Task: estimate the r²SCAN result for PtSbSe in Pmn2_1 (remark: metallic, and in good metals electrons carry most of the heat).
Answer: electronic thermal conductivity LσT at 300 K (Wiedemann–Franz) 21 W/m-K, K/μ 3.40, longitudinal speed of sound 3.92 km/s, sound velocity vT (shear mode) 1.80 km/s, average sound speed v_avg 2.03 km/s, Debye temperature (ΘD) 214 K and glass limit of κ_lat 0.52 W/m-K

Q: What does r²SCAN give for Zn7Al in P-6m2 (remark: metallic, and in good metals electrons carry most of the heat)?
A: The κe at 300 K (Wiedemann–Franz, PBEsol) is 54 W/m-K, the K/μ is 2.64, the longitudinal speed of sound is 4.16 km/s, the sound velocity vT (shear mode) is 2.09 km/s, the average sound speed v_avg is 2.34 km/s, the Debye temperature (ΘD) is 284 K and the glass limit of κ_lat is 0.77 W/m-K.

Q: What does r²SCAN give for Pt3In7 in Im-3m (at 300 kelvin) (remark: metallic, and in good metals electrons carry most of the heat; the lattice part leaves out scattering by electrons, so may be too high)?
A: The electronic thermal conductivity LσT at 300 K (Wiedemann–Franz) is 52 W/m-K, the lattice thermal conductivity is 2.3 W/m-K, the κL (isotopically pure) is 2.3 W/m-K, the lattice thermal conductivity including grain-boundary scattering (100 nm grains) is 1.5 W/m-K, the lattice thermal diffusivity (D_lat) is 1.2 mm²/s, the volumetric heat capacity at constant volume is 1.88 MJ/(m³ K) and the heat-capacity-weighted anharmonic linewidth (% of frequency) is 2.9.

Task: estimate the r²SCAN result for CaLaCuGa in F-43m (remark: metallic, and in good metals electrons carry most of the heat).
Answer: electronic thermal conductivity LσT at 300 K (Wiedemann–Franz) 16 W/m-K, K/μ 2.07, longitudinal speed of sound 3.97 km/s, sound velocity vT (shear mode) 2.15 km/s, average sound speed v_avg 2.40 km/s, Debye temperature (ΘD) 246 K and glass limit of κ_lat 0.55 W/m-K

Q: What does r²SCAN give for La3CoZn in C2/m (remark: metallic, and in good metals electrons carry most of the heat)?
A: The κe at 300 K (Wiedemann–Franz, PBEsol) is 5.4 W/m-K, the K/μ is 2.63, the longitudinal speed of sound is 2.97 km/s, the sound velocity vT (shear mode) is 1.49 km/s, the average sound speed v_avg is 1.68 km/s, the Debye temperature (ΘD) is 167 K and the glass limit of κ_lat is 0.37 W/m-K.

Q: What does r²SCAN give for ordered TiGe0.5Si0.5 in P2_1/m (at 300 kelvin) (remark: metallic, and in good metals electrons carry most of the heat; the lattice part leaves out scattering by electrons, so may be too high)?
A: The electronic thermal conductivity LσT at 300 K (Wiedemann–Franz) is 27 W/m-K, the lattice thermal conductivity is 17 W/m-K, the κL (isotopically pure) is 19 W/m-K, the lattice thermal conductivity including grain-boundary scattering (100 nm grains) is 11 W/m-K, the lattice thermal diffusivity (D_lat) is 7.4 mm²/s, the volumetric heat capacity at constant volume is 2.37 MJ/(m³ K) and the heat-capacity-weighted anharmonic linewidth (% of frequency) is 0.49.

Q: What does r²SCAN give for MnRhAs in P-62m (remark: metallic, and in good metals electrons carry most of the heat)?
A: The κe at 300 K (Wiedemann–Franz, PBEsol) is 4.6 W/m-K, the K/μ is 2.80, the longitudinal speed of sound is 5.02 km/s, the sound velocity vT (shear mode) is 2.47 km/s, the average sound speed v_avg is 2.77 km/s, the Debye temperature (ΘD) is 335 K and the glass limit of κ_lat is 0.91 W/m-K.

Task: estimate the r²SCAN result for Sc5Hf3N8 in R-3m (remark: metallic, and in good metals electrons carry most of the heat).
Answer: electronic thermal conductivity LσT at 300 K (Wiedemann–Franz) 72 W/m-K, K/μ 1.30, longitudinal speed of sound 7.78 km/s, sound velocity vT (shear mode) 4.80 km/s, average sound speed v_avg 5.29 km/s, Debye temperature (ΘD) 699 K and glass limit of κ_lat 1.9 W/m-K

Q: What does r²SCAN give for YAg2Si2 in I4/mmm (remark: metallic, and in good metals electrons carry most of the heat)?
A: The electronic thermal conductivity LσT at 300 K (Wiedemann–Franz) is 62 W/m-K, the K/μ is 1.81, the longitudinal speed of sound is 5.32 km/s, the sound velocity vT (shear mode) is 3.00 km/s, the average sound speed v_avg is 3.34 km/s, the Debye temperature (ΘD) is 376 K and the glass limit of κ_lat is 0.90 W/m-K.

Q: What does r²SCAN give for Ti2Al3 in P4/m (remark: metallic, and in good metals electrons carry most of the heat)?
A: The electronic thermal conductivity LσT at 300 K (Wiedemann–Franz) is 26 W/m-K, the K/μ is 1.36, the longitudinal speed of sound is 7.97 km/s, the sound velocity vT (shear mode) is 4.85 km/s, the average sound speed v_avg is 5.36 km/s, the Debye temperature (ΘD) is 634 K and the glass limit of κ_lat is 1.6 W/m-K.

Q: What does r²SCAN give for YPtIn in P-62m (remark: metallic, and in good metals electrons carry most of the heat)?
A: The electronic thermal conductivity LσT at 300 K (Wiedemann–Franz) is 17 W/m-K, the K/μ is 3.31, the longitudinal speed of sound is 3.89 km/s, the sound velocity vT (shear mode) is 1.80 km/s, the average sound speed v_avg is 2.03 km/s, the Debye temperature (ΘD) is 217 K and the glass limit of κ_lat is 0.54 W/m-K.

Q: What does r²SCAN give for WC-type ruthenium monoboride (at 300 kelvin) (remark: metallic, and in good metals electrons carry most of the heat; the lattice part leaves out scattering by electrons, so may be too high)?
A: The electronic thermal conductivity LσT at 300 K (Wiedemann–Franz) is 110 W/m-K, the κ_lat (a axis) is 68 W/m-K, the b-direction phonon thermal conductivity kph is 68 W/m-K and the lattice thermal conductivity along [001] is 100 W/m-K.

Q: What does r²SCAN give for BiSc2O2 in I4/mmm (remark: metallic, and in good metals electrons carry most of the heat)?
A: The κe at 300 K (Wiedemann–Franz, PBEsol) is 21 W/m-K, the K/μ is 2.41, the longitudinal speed of sound is 4.55 km/s, the sound velocity vT (shear mode) is 2.35 km/s, the average sound speed v_avg is 2.64 km/s, the Debye temperature (ΘD) is 304 K and the glass limit of κ_lat is 0.78 W/m-K.

Q: What does r²SCAN give for LaCoRuB2 in I-4m2 (remark: metallic, and in good metals electrons carry most of the heat)?
A: The electronic thermal conductivity LσT at 300 K (Wiedemann–Franz) is 26 W/m-K, the K/μ is 1.96, the longitudinal speed of sound is 5.51 km/s, the sound velocity vT (shear mode) is 3.04 km/s, the average sound speed v_avg is 3.39 km/s, the Debye temperature (ΘD) is 413 K and the glass limit of κ_lat is 1.1 W/m-K.

Q: What does r²SCAN give for TiNbCAs in P6_3mc (remark: metallic, and in good metals electrons carry most of the heat)?
A: The electronic thermal conductivity LσT at 300 K (Wiedemann–Franz) is 27 W/m-K, the K/μ is 1.48, the longitudinal speed of sound is 7.43 km/s, the sound velocity vT (shear mode) is 4.43 km/s, the average sound speed v_avg is 4.90 km/s, the Debye temperature (ΘD) is 609 K and the glass limit of κ_lat is 1.6 W/m-K.